| crystal | symmetry | case | method | remark | result | experiment |
|---|---|---|---|---|---|---|
| BeO (beryllium oxide) | P42/mnm | - | Boltzmann equation in r2SCAN | - | off-diagonal fraction κOD/κL at 300 K (BTE, r2SCAN) 0.16 %; max-to-min anisotropy ratio of the phonon thermal conductivity at 300 K from r²SCAN BTE calculations 1.85; 300 K lattice thermal conductivity (LTC) in the lowest-κ direction from r2SCAN Boltzmann transport calculations 160.73 W/(m·K); ⟨Γ/ω⟩ (phonon BTE, r2SCAN, 300 K) 0.28 %; κl,avg (300 K, phonon BTE, r2SCAN) 206.06 W/(m·K); r²SCAN κl,avg at T = 300 K and grain size d = 20 nm 36.8 W/(m·K) | BeO (P63mc): thermal conductivity 250 W/(m K) (approximate) |
| hexagonal lithium phosphide | - | Er-for-Li substitution, Wyckoff site 2b, x = 0, y = 0, z = 0.25, growth conditions minimizing the defect formation energy | r2SCAN with HSE06 band edges | further charges may be stable | defect formation enthalpy with the Fermi energy at midgap 0.29 eV | - |
| GeHMnNd | P4/nmm | - | r2SCAN meta-GGA | - | manganese electric field gradient (Vzz) 1.04 ×10²¹ V/m²; (Vxx − Vyy)/Vzz at the Mn site 0.00; absolute value of eQV_zz/h at the manganese nucleus 8.30 MHz; position of the highest-frequency peak in the manganese NQR spectrum 2.49 MHz; germanium electric field gradient (Vzz) 4.72 ×10²¹ V/m²; (Vxx − Vyy)/Vzz at the Ge site 0.00 | - |
| AuCuMgSc | F-43m | in the MgScIrCu lattice | DFT (PBEsol) | - | ρ(300 K) 13 μΩ cm | - |
| GeLiNiY | F-43m | - | r2SCAN meta-GGA | - | Li–Ge nearest-neighbor distance 2.72 Å; Li–Y nearest-neighbor distance 2.72 Å; Y–Ni nearest-neighbor distance 2.72 Å | - |
| NbON (niobium oxynitride) | Pca21 | (010) surface plane | r2SCAN+rVV10 | - | γ_surf 1.7 J/m2 | - |
| Fm-3m Co(100) on Fm-3m SrPo(100) | - | - | r2SCAN+rVV10 with HSE06 band edges | this method failed a lab check: a barrier's change between two metals on one substrate | electron barrier height 0.492 eV; hole barrier height 1.00 eV | - |
| GaAl3N4 | C2/m | at 12 GPa | r2SCAN meta-GGA | - | lowest Γ-point phonon frequency excluding acoustic modes (imaginary reported as negative) 220.9 cm⁻¹; direction-averaged lattice contribution to the thermal conductivity at 300 K 38.91 W/(m·K); κl,avg (300 K, no isotope scattering) 39.33 W/(m·K) | - |
| Mn2O8Zn | P-3 | - | r2SCAN+rVV10 | - | calculated Eg^dir 1.89 eV | - |
| PdPt9Ru2 | P4/mmm | - | r2SCAN meta-GGA | - | mean Bader effective charge QB of Ru 0.60 e; mean Bader effective charge QB of Pd 0.15 e; mean Bader effective charge QB of Pt -0.15 e | - |
| GeHfNi2 | Cmcm | - | r2SCAN meta-GGA | - | Ni–Ge nearest-neighbor distance 2.40 Å; Hf–Ge nearest-neighbor distance 2.71 Å | - |
| Al3Fe7 | R-3m | double counting: fixed, bands: pbesol, kelvin: 600 | PBEsol+DMFT at 600 K with a fixed double counting | - | magnetic-ion character at the poorer band edge in DMFT, set to 0 if gapless or if a wide band determines the gap 0.00 %; average long-lived magnetic moment of the Fe atoms from DMFT 1.32 μB | - |
| GaHfIrRu | F-43m | 600 K | r2SCAN meta-GGA | - | force from third-order IFCs as % of that from second-order IFCs at classical thermal displacements 15; percent of heat-carrying phonon scattering due to four-phonon processes 16; Wigner coherence term as a percentage of total κL 2 | - |
| FeNi2 | C2/m | - | r2SCAN meta-GGA | - | mean Bader effective charge QB of Fe 0.38 e; mean Bader effective charge QB of Ni -0.19 e | - |
| Sc6B8NCl | R3m | - | r2SCAN meta-GGA | - | shear modulus 141 GPa; modulus of elasticity in tension 327 GPa | - |
| GaIrMg3 | Pmmn | - | r2SCAN meta-GGA | - | 5d-projected local density of states at the Fermi level per eV per iridium atom 0.55; 4s-projected local density of states at the Fermi level per eV per gallium atom 0.053; 4p-projected local density of states at the Fermi level per eV per gallium atom 0.72 | - |